DFT results

compound, space group, system, functional, remark, result
VFeRuIr, #47, -, r2SCAN meta-GGA, -, Ir 5d PDOS per atom integrated over occupied states 8.0; DOS-weighted average of E − EF over occupied Ir 5d states -3.63 eV
SrInGe, #194, -, r2SCAN meta-GGA, "metallic, and in good metals electrons carry most of the heat", B/G 1.54; longitudinal elastic wave velocity (vl) 3.82 km/s; transverse sound velocity 2.25 km/s; mean sound velocity vm 2.50 km/s; Debye temperature θD 244 K; κ_min 0.50 W/(m K)
Ca2AlNbO6, I4/m, -, r2SCAN meta-GGA, -, hull distance 15 meV atom⁻¹; atomization energy per atom 6.40 eV per atom; density 4.43 g/cc
CoRh3Ga4, #123, -, r2SCAN meta-GGA, -, logarithmic volume derivative of the magnetic moment 2.14; bulk modulus 196 GPa
Ba2ScTaSe6, Fm-3m, -, r2SCAN+rVV10, -, shear modulus G 32.7 GPa; modulus of elasticity 84.1 GPa; Poisson's ratio (μ) 0.29; density 5.93 g/cc; bulk modulus 66.1 GPa; universal elastic anisotropy index 0.13
grossular (Ca3Al2Si3O12), -, Al-on-Ca antisite (AlCa), r2SCAN with HSE06 band edges, -, (0/+) level relative to the valence band maximum 6.08 eV; (0/+) level's depth below the conduction band minimum 0.98 eV; (−/0) level relative to the valence band maximum 6.70 eV; (−/0) level's depth below the conduction band minimum 0.36 eV
La2ScRhO6, #14, at a temperature of 600 K, r2SCAN meta-GGA, -, 3rd-order/2nd-order force ratio in percent for thermal displacements with classical statistics 21; Γ_4ph as a percentage of Γ_total for heat-carrying phonons 10; percentage contribution of tunneling to thermal conductivity 22
AlB2-type YSi2, -, -, HSE12s, -, density of electronic states g(E) within roughly 0.4 eV on either side of the Fermi level 0.465 states/eV per atom